| Formula | Symmetry | System | Functional | Remark | Result |
|---|---|---|---|---|---|
| amorphous Hf61Ti17Nb12Ta10 oxide | - | - | r2SCAN meta-GGA | a learned potential made the glass | static k value 20.032 |
| La2YIn3S6 | C2/m | - | r2SCAN meta-GGA | - | direction-averaged hole mass m_h (harmonic mean) 0.363 mₑ |
| Fe2La2O3S2 | No. 139 | +2.4% uniaxial strain along [110] | PBEsol+DMFT | - | largest long-lived d-shell local moment in the paramagnetic state 3.790 μB; maximum short-time (τ = 0) d-shell moment 3.820 μB |
| CrLaOS2 | No. 62 | - | r2SCAN meta-GGA | - | square root of the per-axis mean-square displacement (MSD) of La at 0 K 0.034 angstrom; square root of the per-axis mean-square displacement (MSD) of Cr at 0 K 0.040 angstrom; square root of the per-axis mean-square displacement (MSD) of O at 0 K 0.055 angstrom; square root of the per-axis mean-square displacement (MSD) of S at 0 K 0.049 angstrom |
| intermetallic ScHfCo2Al4 | No. 38 | - | r2SCAN meta-GGA | - | CIELAB lightness 78; CIELAB a* -1; colour coordinate b* 0.00; C* (CIELAB color) 1 |
| NaP3O8 | C2/m | -3% uniaxial strain along [001], other dimensions held | HSE06 hybrid DFT | - | calculated energy band gap 6.83 eV |
| GaBiSeO6 | No. 163 | - | r2SCAN meta-GGA | - | root mean square atomic displacement (O, ∥ c, 298 K) 0.087 angstrom; rms vibrational amplitude of oxygen in a direction perpendicular to c at 298 K 0.079 angstrom |
| MnGaGe (manganese gallium germanide) | No. 129 | Sb as a dilute alloying solute | r2SCAN meta-GGA | it replaces Ge | solution energy E_sol at solute saturation 0.56 eV; solute-induced volume change 10.5 Å³ per solute atom |
| C5H16Cl2MgO9P2 | No. 2 | - | r²SCAN+rVV10 | - | average electron effective mass 23.00 mₑ |
| ZrOTe | P4/nmm | - | HSE06 + SOC | - | undoped Seebeck coefficient at 600 K 406 μV/K; undoped Seebeck coefficient at 900 K 310 μV/K |
| Na4WO5 | P-1 | - | r²SCAN + SOC | - | valence-band spin splitting 0.00 meV; spin-splitting parameter α of the valence band 0.00 eV Å; conduction-electron spin splitting 0.00 meV; conduction-band spin-splitting constant α 0.00 eV Å |
| TiPtCu | I4mm | - | r2SCAN meta-GGA | - | intensity reflection coefficient at 450 nm 51 %; intensity reflection coefficient at 550 nm 43 %; intensity reflection coefficient at 633 nm 45 %; intensity reflection coefficient at 650 nm 46 % |